DFT results

When TiCr3Al2C2 (space group P3m1) is calculated with r2SCAN + spin-orbit coupling, the magnetocrystalline anisotropy coefficient is 0.16 MJ/m³ and the MCA energy is 0.032 meV per magnetic atom.
When BSi2P (space group I-42d) (pressure: 2 GPa) is calculated with HSE06, the minimum optical phonon frequency ω_min at the Γ point (imaginary modes negative) is 212.9 cm-1.
We ran r2SCAN+U on CaCu2O2 (space group Pnma) and found that its atomic volume is 14 Å^3/atom.
When BaCa2Bi2 (space group P-3m1) is calculated with HSE06 + spin-orbit coupling, the thermopower S (undoped, T = 600 K) is -351 μV/K and the thermopower S (undoped, T = 900 K) is -349 μV/K.
When Al on Si's site next to Mg on Si's site in alpha-quartz SiO2 (space group P3221) is calculated with PBE0 (remark: the host may rearrange around Al_Si–Mg_Si(0)), the charge-state transition level (−/0) referenced to the VBM is 2.76 eV.
When Mg4NiPtS8 (space group C2/m) ([100] axis strained uniaxially by -1.6%) is calculated with PET-OMAD-S (machine-learned potential), the atomic volume is 19 Å^3/atom.
We ran r2SCAN on tantalum dioxide (space group I41/a) (at T = 300 K) and found that its κ_L along a is 7.5 W m⁻¹ K⁻¹, its lattice contribution to the b-axis thermal conductivity is 7.5 W m⁻¹ K⁻¹ and its κ_ph ∥ c is 12 W m⁻¹ K⁻¹.
When the (110) surface of MgHfZrPd (space group P4mm) (9.2 Å film) is calculated with r2SCAN, the electronic DOS in a window of about ±0.2 eV centered on the Fermi energy is 0.765 states/eV per atom.
When the (100) surface plane of Sn2(BF4)F3 (space group Pnma) (terminated by 2 F over SnB, F, 2 F, F and F, from the bulk band edges) is calculated with r2SCAN+rVV10, the surface electron affinity χ is 2.6 eV.
When yttrium calcium oxyborate (space group Cm) is calculated with diffusion Monte Carlo on cohesion (with LDA's fixed nodes), the cohesive energy E_coh from diffusion quantum Monte Carlo is 6.44 eV/atom.
We ran the Bethe-Salpeter equation (on r2SCAN's bands) on K2(NO3)(N3) (space group P-421m) and found that its S_1 exciton binding energy (BSE) is 2.975 eV, its energy separation from S_1 to the first bright excitonic state is 1973 meV, its energy difference ΔE between the first non-dark singlet state and the lowest singlet state is 1973 meV, its first bright exciton's total oscillator strength is 0.73 per nm³, its oscillator strength of the first bright exciton along its strongest polarization direction is 2.2 per nm³ and its E(S_1) − E(T_1) is 410.6 meV.
When CoFeCrO4 (space group Imma) is calculated with r2SCAN+U, the a-axis hole mass m_h,a is 1.1 m0, the hole eff. mass (b direction) is 6.3 m0 and the hole eff. mass (c direction) is 21 m0.
We ran r2SCAN on the (0001) surface plane of RbW2O6 (space group R3m) and found that its specific surface energy is 0.7 J/m².
When AgInSe2 (space group R-3m) (+1.5% biaxial strain in the (11-20) plane) is calculated with TM, the electronic DOS in a window of about ±0.2 eV centered on the Fermi energy is 0.237 states/eV per atom and the average band velocity magnitude at E_F is 3.382 10⁵ m/s.
We ran HSE06 on V_O in MgGa4O7 (space group C2/c) (reduced coordinates (0, 0.45, 0.25), position 4e) (remark: further charges may be stable) and found that its charge-state transition level (0/2+) referenced to the VBM is 2.97 eV and its charge-state transition level (0/2+) under the CBM is 1.53 eV.
When amorphous Ge22As38Te11.6Se28.4 (at.%) is calculated with HSE06 (remark: a learned potential made the glass), the theoretical band gap (tail states excluded) is 1.669 eV.
When Y2GeAt2 (space group R-3m) is calculated with r2SCAN+rVV10, the electric field gradient (EFG) V_zz at yttrium nuclei is 0.22 ×10²¹ V/m², the (V_xx − V_yy)/V_zz at the Y site is 0.00, the electric field gradient (EFG) V_zz at germanium nuclei is 0.41 ×10²¹ V/m², the (V_xx − V_yy)/V_zz at the Ge site is 0.00, the magnitude of the Ge quadrupole coupling constant is 1.93 MHz and the highest-frequency Ge NQR line is 0.322 MHz.
When RbC2N2Br (space group C2/m) is calculated with GW (G₀W₀@HSE06), the theoretical energy gap is 8.6 eV.
When Pb4HgS2Se3 (space group R3m) is calculated with r2SCAN, the m_e* is 0.17 m0.
When scheelite-type sodium pertechnetate is calculated with r2SCAN + spin-orbit coupling, the spin-orbit-induced spin splitting in the valence band is 0.00 meV, the valence-band linear Rashba/Dresselhaus spin-splitting coefficient is 0.00 eV Å, the spin splitting of the conduction band is 0.00 meV and the conduction band spin splitting parameter α_c is 0.00 eV Å.
When IrPd3Ge4 (space group Pm) is calculated with r2SCAN, the minimum Ir–Ge interatomic distance is 2.45 angstrom and the minimum Pd–Ge interatomic distance is 2.46 angstrom.
We ran r2SCAN on the H_i–O_i center in monoclinic zirconia and found that its charge-state transition level (−/+) referenced to the VBM is 1.29 eV and its charge-state transition level (3−/−) referenced to the VBM is 3.80 eV.
When ZrNb5 (space group Cmmm) is calculated with r2SCAN, the optical reflectivity R at 450 nm is 54 %, the optical reflectivity R at 550 nm is 53 %, the optical reflectivity R at 633 nm is 58 % and the optical reflectivity R at 650 nm is 59 %.
When Ba5Gd8Zn4O21 (space group I4/m) is calculated with r2SCAN, the per cent change in a-axis length for a unit-cell volume change of 1 per cent is 0.36 and the percentage change in lattice constant c for a volume change of 1% is 0.28.
When CrFe2Rh9 (space group P4/mmm) is calculated with r2SCAN, the Cr-3d N(E_F) per eV per Cr atom is 0.84, the Fe-3d N(E_F) per eV per Fe atom is 0.44 and the Rh-4d N(E_F) per eV per Rh atom is 0.80.
When MnP2O6 (space group C2/c) (at 300 K) is calculated with r2SCAN+U, the κ_L along a is 0.90 W m⁻¹ K⁻¹.
We ran r2SCAN on TiNb2C2 (space group C2/c) and found that its unscreened intraband plasma energy is 3.64 eV, its lowest of the three principal unscreened plasma energies is 2.56 eV, its lowest-energy plasmon is 22.30 eV, its solar absorptance of an opaque sample is 45 %, its visible transmittance T_vis at a film thickness of 10 nm is 25 % and its spectral width of the hyperbolic regime is 0.00 eV.
When a vanadium-on-zinc substitution in Ba3SrZn2W2O12 (space group R3m) (crystallographic site 3a located at 0, 0, 0.12) is calculated with HSE06 (remark: further charges may be stable), the charge-state transition level (2+/3+) referenced to the VBM is 2.12 eV, the charge-state transition level (2+/3+) under the CBM is 2.36 eV, the charge-state transition level (+/2+) referenced to the VBM is 2.62 eV, the charge-state transition level (+/2+) under the CBM is 1.87 eV, the charge-state transition level (0/+) referenced to the VBM is 3.44 eV and the charge-state transition level (0/+) under the CBM is 1.04 eV.
We ran r2SCAN+U on Na2CaNpCl8 (space group P2/m) and found that its magnitude of the spin contribution to the neptunium magnetic moment in the presence of SOC is 2.73 μB and its net spin moment with SOC is 2.87 μB per formula unit.
We ran r2SCAN+U on α-chromium phosphate and found that its magnetization M is 0.0 μ_B/atom.
When As_Sb (11-fold site) in Ti2Ru3Sb2 (space group R3m) (site fraction 1/14) is calculated with GAM (remark: doubtful: it includes the strain energy of another functional's geometry), the substitution energy is 0.5 eV.
We ran r2SCAN on the (010) surface plane of Na2ZrSe3 (space group C2/m) (17.9 Å thick film) and found that its E_vac − E_VBM is 5.9 eV.